{"formula": "Ta3B2P", "sg": "P63/mmc", "xc": "r2SCAN meta-GGA", "NN Ta–B separation [Å]": 2.25, "NN Ta–P separation [Å]": 2.56}